Simulation summary

| formula | space group | system | theory | result |
|---|---|---|---|---|
| Ca$_{2}$ZrO$_{4}$ | #55 | neutral $\mathrm{Vac_{O}}$ | DFT-r2SCAN | ΔM$_{tot}$ per vacancy 0.00 Bohr magnetons |
| Hf$_{4}$TiIn$_{3}$ | #123 | - | DFT-r2SCAN | ΔH$_{f}$ -0.19 eV per atom |